First-principles data

According to PET-MAD-S 1.6 (machine-learned potential), tetragonal GeLaSc [I4/mmm] has a conventional cell volume of 309.4 Å³ and a number of formula units Z of 4.
According to SevenNet-0 (machine-learned potential), Sc2InN3 [Immm] has a unit cell volume of 143.5 Å³ and a number of atoms in the cell of 12.
According to SevenNet-0 (machine-learned potential), tetragonal PdV6W [I4/mmm] has a unit cell volume (16 atoms) of 223.9 Å³.
At the MACE-MPA-0 (machine-learned potential) level, tetragonal Al4CoMnRh2 [I4mm] shows a volume of the conventional unit cell (Z = 4) of 415.3 Å³.
At the r2SCAN+rVV10 level, orthorhombic Al3InSb4 [Pmn2_1] shows a conventional cell volume (16 atoms) of 486.9 Å³ and a volume per atom of 30.43 Å³.
At the MACE-MPA-0+D3(BJ) (machine-learned potential) level, monoclinic Mo3S3Se3Te2W [Pm] shows a unit cell volume of 248.0 Å³, a number of atoms in the cell of 12 and a volume per atom of 20.66 Å³.
According to LDA, rock-salt CsBr [Fm-3m] has a unit-cell volume (8 atoms) of 345.1 Å³.
According to GGA-PBEsol, orthorhombic BaO6SrZr2 [Fmm2] (remark: doubtful: the cells may differ in a second way, such as a distortion that only some of them made, so their differences needn't come from the stated change) has a unit cell volume of 564.9 Å³ and a number of formula units Z of 4.